First-principles data

crystal  space group  theory  result
Sr<sub>3</sub>MnAs<sub>3</sub>  #62  r2SCAN+rVV10  Sr a-axis RMS displacement at 298 K 0.110 Å; RMS atomic displacement (Sr, b axis, 298 K) 0.106 Å; rms displacement of Sr along c at 298 K 0.107 Å; Mn a-axis RMS displacement at 298 K 0.104 Å; RMS atomic displacement (Mn, b axis, 298 K) 0.095 Å; rms displacement of Mn along c at 298 K 0.101 Å
La<sub>2</sub>Si<sub>2</sub>O<sub>7</sub>  #1  r2SCAN  O a-axis RMS displacement at 298 K 0.088 Å; RMS atomic displacement (O, b axis, 298 K) 0.088 Å; rms displacement of O along c at 298 K 0.090 Å
Ni<sub>9</sub>O<sub>10</sub>  #2  r2SCAN+U  Ni a-axis RMS displacement at 298 K 0.060 Å; RMS atomic displacement (Ni, b axis, 298 K) 0.059 Å; rms displacement of Ni along c at 298 K 0.062 Å; O a-axis RMS displacement at 298 K 0.068 Å; RMS atomic displacement (O, b axis, 298 K) 0.067 Å; rms displacement of O along c at 298 K 0.071 Å
Sr<sub>2</sub>Cr<sub>3</sub>O<sub>8</sub>  #2  r2SCAN+U  O a-axis RMS displacement at 298 K 0.081 Å; RMS atomic displacement (O, b axis, 298 K) 0.085 Å; rms displacement of O along c at 298 K 0.086 Å